Computed values

Task: estimate the r²SCAN+U result for FeTi$_{2}$O$_{2}$(PO$_{4}$)$_{2}$ (#14) (600 K).
Answer: phonon frequency below which 50% of the heat is carried for a grain size of 100 nm 85 cm⁻¹ and phonon frequency below which 90% of the heat is carried for a grain size of 100 nm 687 cm⁻¹

Q: What does r²SCAN+rVV10 give for WBSe$_{3}$ (#160)?
A: The net spin moment is 0.00 μB per atom.